Simulation summary

Compound; Space group; Method; Result
CuRuO(AsO4); P-1; r2SCAN; "arsenic 4p occupation number per atom 1.2; band center ε_4p − E_VBM of occupied As states -7.45 eV; oxygen 2p occupation number per atom 4.9; band center ε_2p − E_VBM of occupied O states -5.33 eV"
KTlGeTe₃; #2; r²SCAN+rVV10; "potassium 3p occupation number per atom 6.0; band center ε_3p − E_VBM of occupied K states -14.02 eV; thallium 6s occupation number per atom 1.9; band center ε_6s − E_VBM of occupied Tl states -4.69 eV; thallium 6p occupation number per atom 1.2; germanium 4s occupation number per atom 1.4"
(C₂H₅N₄)(NO₃); #9; r²SCAN+rVV10; "carbon 2p occupation number per atom 2.5; band center ε_2p − E_VBM of occupied C states -5.77 eV; hydrogen 1s occupation number per atom 0.6; band center ε_1s − E_VBM of occupied H states -7.42 eV; oxygen 2p occupation number per atom 4.5; band center ε_2p − E_VBM of occupied O states -2.92 eV"
Li₅Cu₄P₆; #71; r2SCAN; "copper 3d occupation number per atom 9.7; occupied Cu 3d band center relative to the Fermi level -3.57 eV; phosphorus 3p occupation number per atom 4.1; occupied P 3p band center relative to the Fermi level -3.94 eV"
RbKAgH3; P21/m; r2SCAN; "hydrogen 1s occupation number per atom 1.5; band center ε_1s − E_VBM of occupied H states -1.24 eV"
Ag₄Sn; #87; r2SCAN; "silver 4d occupation number per atom 9.8; occupied Ag 4d band center relative to the Fermi level -5.06 eV; tin 5s occupation number per atom 1.6; occupied Sn 5s band center relative to the Fermi level -7.59 eV; tin 5p occupation number per atom 3.3; occupied Sn 5p band center relative to the Fermi level -3.39 eV"
A15 Ta₃Sn; -; r2SCAN; "tantalum 5d occupation number per atom 4.1; occupied Ta 5d band center relative to the Fermi level -1.89 eV; tin 5s occupation number per atom 1.2; occupied Sn 5s band center relative to the Fermi level -8.60 eV; tin 5p occupation number per atom 3.0; occupied Sn 5p band center relative to the Fermi level -3.58 eV"
CaPtAuAl₂; #129; r2SCAN; "platinum 5d occupation number per atom 9.2; occupied Pt 5d band center relative to the Fermi level -3.90 eV; gold 5d occupation number per atom 9.7; occupied Au 5d band center relative to the Fermi level -5.42 eV; aluminum 3p occupation number per atom 2.4; occupied Al 3p band center relative to the Fermi level -3.36 eV"
TiRuOsSi; #216; r2SCAN; "titanium 3d occupation number per atom 2.8; band center ε_3d − E_VBM of occupied Ti states -3.36 eV; ruthenium 4d occupation number per atom 7.5; band center ε_4d − E_VBM of occupied Ru states -3.37 eV; osmium 5d occupation number per atom 7.2; band center ε_5d − E_VBM of occupied Os states -3.51 eV"
GeO; #44; r²SCAN+rVV10; "germanium 4s occupation number per atom 1.5; band center ε_4s − E_VBM of occupied Ge states -5.11 eV; germanium 4p occupation number per atom 1.4; band center ε_4p − E_VBM of occupied Ge states -3.15 eV; oxygen 2p occupation number per atom 4.9; band center ε_2p − E_VBM of occupied O states -4.53 eV"
Nb₂PdSe₂S₄; #12; r²SCAN+rVV10; "palladium 4d occupation number per atom 8.8; occupied Pd 4d band center relative to the Fermi level -3.51 eV; niobium 4d occupation number per atom 3.9; selenium 4p occupation number per atom 4.3; occupied Se 4p band center relative to the Fermi level -2.93 eV; sulfur 3p occupation number per atom 4.4"
CaPdP; #187; r2SCAN; "palladium 4d occupation number per atom 9.4; occupied Pd 4d band center relative to the Fermi level -3.34 eV; phosphorus 3p occupation number per atom 4.3; occupied P 3p band center relative to the Fermi level -2.92 eV"
Mg₁₀Ir₁₉B₁₆; #217; r2SCAN; "iridium 5d occupation number per atom 8.0; occupied Ir 5d band center relative to the Fermi level -3.78 eV; boron 2p occupation number per atom 2.7; occupied B 2p band center relative to the Fermi level -4.91 eV"
Cs₂PaTe₃O₁₂; #166; r2SCAN; "cesium 5p occupation number per atom 6.0; occupied Cs 5p band center relative to the Fermi level -8.60 eV; protactinium 6d occupation number per atom 1.6; occupied Pa 6d band center relative to the Fermi level -5.49 eV; protactinium 5f occupation number per atom 1.5; occupied Pa 5f band center relative to the Fermi level -4.05 eV"
Ba3Sc2(PO4)4; P21/c; r2SCAN; "barium 5p occupation number per atom 5.9; band center ε_5p − E_VBM of occupied Ba states -10.33 eV; scandium 3d occupation number per atom 1.1; band center ε_3d − E_VBM of occupied Sc states -3.25 eV; phosphorus 3p occupation number per atom 1.0; band center ε_3p − E_VBM of occupied P states -4.68 eV"
HoNiGa4; Cmcm; r2SCAN; "holmium 5d occupation number per atom 2.3; occupied Ho 5d band center relative to the Fermi level -3.01 eV; nickel 3d occupation number per atom 8.9; occupied Ni 3d band center relative to the Fermi level -2.45 eV; gallium 4s occupation number per atom 1.1; occupied Ga 4s band center relative to the Fermi level -6.70 eV"
Mn₃Pd₂Pt₃; #65; r2SCAN; "manganese 3d occupation number per atom 5.5; occupied Mn 3d band center relative to the Fermi level -3.06 eV; palladium 4d occupation number per atom 9.3; occupied Pd 4d band center relative to the Fermi level -3.05 eV; platinum 5d occupation number per atom 9.1; occupied Pt 5d band center relative to the Fermi level -3.16 eV"
ThZnAsN; #166; r2SCAN; "thorium 6d occupation number per atom 1.8; band center ε_6d − E_VBM of occupied Th states -3.25 eV; thorium 5f occupation number per atom 0.6; band center ε_5f − E_VBM of occupied Th states -2.10 eV; zinc 3d occupation number per atom 10; band center ε_3d − E_VBM of occupied Zn states -7.30 eV"
Ca₆IrPt; #163; r2SCAN; "iridium 5d occupation number per atom 9.0; occupied Ir 5d band center relative to the Fermi level -1.96 eV; platinum 5d occupation number per atom 9.6; occupied Pt 5d band center relative to the Fermi level -3.13 eV"
C24H20CdN10O6; P-1; r²SCAN+rVV10; "nitrogen 2p occupation number per atom 3.0; band center ε_2p − E_VBM of occupied N states -4.60 eV; hydrogen 1s occupation number per atom 0.6; band center ε_1s − E_VBM of occupied H states -6.63 eV"
Y4IrSi3; Pmm2; r2SCAN; "yttrium 4d occupation number per atom 2.1; occupied Y 4d band center relative to the Fermi level -2.10 eV; iridium 5d occupation number per atom 8.1; occupied Ir 5d band center relative to the Fermi level -2.80 eV; silicon 3p occupation number per atom 3.0; occupied Si 3p band center relative to the Fermi level -3.01 eV"
CsCdH; Cmcm; r²SCAN+rVV10; "cesium 5p occupation number per atom 6.0; occupied Cs 5p band center relative to the Fermi level -10.58 eV; cadmium 4d occupation number per atom 10; occupied Cd 4d band center relative to the Fermi level -9.20 eV; hydrogen 1s occupation number per atom 1.6; occupied H 1s band center relative to the Fermi level -3.84 eV"
ScMg₂Rh₃; #164; r2SCAN; "scandium 3d occupation number per atom 1.8; occupied Sc 3d band center relative to the Fermi level -2.38 eV; rhodium 4d occupation number per atom 8.7; occupied Rh 4d band center relative to the Fermi level -2.07 eV"
ScRhIn; #63; r2SCAN; "scandium 3d occupation number per atom 1.8; occupied Sc 3d band center relative to the Fermi level -2.11 eV; rhodium 4d occupation number per atom 8.4; occupied Rh 4d band center relative to the Fermi level -2.59 eV; indium 5s occupation number per atom 1.2; occupied In 5s band center relative to the Fermi level -6.02 eV"
Ir₂TaIn; #123; r2SCAN; "iridium 5d occupation number per atom 8.0; occupied Ir 5d band center relative to the Fermi level -3.21 eV; tantalum 5d occupation number per atom 3.8; occupied Ta 5d band center relative to the Fermi level -3.35 eV; indium 5s occupation number per atom 1.0; occupied In 5s band center relative to the Fermi level -7.20 eV"
Y3Se4; I4/mmm; r²SCAN+rVV10; "yttrium 4d occupation number per atom 2.0; selenium 4p occupation number per atom 4.7; occupied Se 4p band center relative to the Fermi level -4.06 eV"
NbAs; #62; r2SCAN; "niobium 4d occupation number per atom 4.3; occupied Nb 4d band center relative to the Fermi level -2.59 eV; arsenic 4s occupation number per atom 1.5; occupied As 4s band center relative to the Fermi level -11.53 eV; arsenic 4p occupation number per atom 3.6; occupied As 4p band center relative to the Fermi level -3.67 eV"
YPtGa₄; #2; r2SCAN; "yttrium 4d occupation number per atom 2.2; occupied Y 4d band center relative to the Fermi level -2.83 eV; platinum 5d occupation number per atom 8.9; occupied Pt 5d band center relative to the Fermi level -4.01 eV; gallium 4s occupation number per atom 1.1; occupied Ga 4s band center relative to the Fermi level -6.87 eV"
C₆H₆NO₆P; #4; r²SCAN+rVV10; "carbon 2p occupation number per atom 2.7; band center ε_2p − E_VBM of occupied C states -4.28 eV; hydrogen 1s occupation number per atom 0.6; band center ε_1s − E_VBM of occupied H states -6.07 eV; phosphorus 3p occupation number per atom 1.1; band center ε_3p − E_VBM of occupied P states -6.80 eV"
PrPdSn; Pnma; r2SCAN; "praseodymium 5d occupation number per atom 2.1; occupied Pr 5d band center relative to the Fermi level -2.09 eV; palladium 4d occupation number per atom 9.3; occupied Pd 4d band center relative to the Fermi level -3.07 eV; tin 5s occupation number per atom 1.4; occupied Sn 5s band center relative to the Fermi level -7.51 eV"
Y2ScRu5B2; P4/mbm; r2SCAN; "boron 2p occupation number per atom 2.3; occupied B 2p band center relative to the Fermi level -3.60 eV"
PbTeO3; C2/c; r2SCAN; "tellurium 5p occupation number per atom 2.0; band center ε_5p − E_VBM of occupied Te states -3.93 eV; oxygen 2p occupation number per atom 5.0; band center ε_2p − E_VBM of occupied O states -2.37 eV"